Calculated properties

According to r2SCAN, SrCuGa (space group P-6m2) has a unit cell volume (3 atoms) of 71.01 Å³.
According to HSE06, monoclinic Au8Zn2Ga (space group C2/m) has a unit cell volume of 370.7 Å³ and a number of atoms in the cell of 22.
At the r²SCAN+rVV10 level, monoclinic C17H17NO (space group P21) shows a unit cell volume (Z = 2) of 648.0 Å³.
According to PBEsol, tetragonal BaMg2As2 (space group I4/mmm) has a unit cell volume of 251.2 Å³ and a number of atoms in the cell of 10.
According to revPBE, wurtzite GaP (space group P63mc) has a unit cell volume (Z = 2) of 86.68 Å³.
At the r²SCAN+rVV10 level, orthorhombic TiTe3 (space group Cmcm) shows a unit cell volume (Z = 4) of 441.9 Å³.
According to r2SCAN, orthorhombic Ca2PN3 (space group Cmce) has a unit cell volume of 601.4 Å³, a number of atoms in the cell of 48 and a volume per atom of 12.53 Å³.
At the PET-OMat-S (machine-learned potential) level, AlBPN (space group I212121) shows a unit cell volume (16 atoms) of 183.0 Å³.
According to PET-OMat-S+D3(BJ) (machine-learned potential), orthorhombic Ga5P2As3 (space group Imm2) has a unit cell volume of 435.5 Å³, a number of formula units Z of 2 and a volume per atom of 21.78 Å³.
At the SCAN level, GaAl3AsSb3 (space group P3m1) shows a unit cell volume of 222.0 Å³ and a number of formula units Z of 1.
According to r²SCAN+D4, rhombohedral Sb8Se3 (space group R-3m) has a unit cell volume (hexagonal axes, 33 atoms) of 970.9 Å³ and a volume per atom of 29.42 Å³.
According to r²SCAN+rVV10, MgScAlO4 (space group R3m) has a unit cell volume (hexagonal axes, Z = 3) of 224.5 Å³ and a volume per atom of 10.69 Å³.
According to GFN1-xTB (tight binding), orthorhombic ordered PbTe0.5Se0.5 (space group Pmmm) has a unit cell volume of 337.0 Å³ and a number of atoms in the cell of 12.
At the r2SCAN level, monoclinic CdZn3S3Te (space group Cm) shows a unit cell volume of 369.0 Å³, a number of formula units Z of 2 and a volume per atom of 23.06 Å³.
At the r²SCAN+D3 level, pyrite-type PtSb2 shows a unit cell volume (12 atoms) of 270.6 Å³.
According to r2SCAN, trigonal Ti5B4N3 (space group P-3m1) has a unit cell volume of 108.1 Å³, a number of formula units Z of 1 and a volume per atom of 9.010 Å³.
According to PBE+U, monoclinic Ba2GdRuO6 (space group C2/m) has a unit cell volume of 303.2 Å³ and a number of atoms in the cell of 20.
At the r2SCAN level, trigonal Mg5HgO6 (space group P-3m1) shows a unit cell volume of 121.2 Å³ and a number of atoms in the cell of 12.
At the PBEsol level, V3WAl2C2 (space group P3m1) shows a unit cell volume of 96.46 Å³, a number of atoms in the cell of 8 and a volume per atom of 12.06 Å³.
According to r²SCAN+rVV10, NaLi2IrCl8 (space group P-1) has a unit cell volume of 269.2 Å³, a number of atoms in the cell of 12 and a volume per atom of 22.43 Å³.
According to r²SCAN+rVV10, LaMg2InTe4 (space group R3m) has a unit cell volume (hexagonal axes) of 856.6 Å³ and a number of formula units Z of 3.
At the HSE06 level, triclinic Ca6La6Ga18GeO6S35 (space group P1) shows a unit cell volume of 1594 Å³ and a number of atoms in the cell of 72.
According to revPBE+D3, Mn5Si3-type Y5Si3 has a unit cell volume (Z = 2) of 377.0 Å³.
At the PBE+D3 level, rhombohedral LiNO3 (space group R3m) shows a unit cell volume (hexagonal axes) of 161.8 Å³ and a number of formula units Z of 3.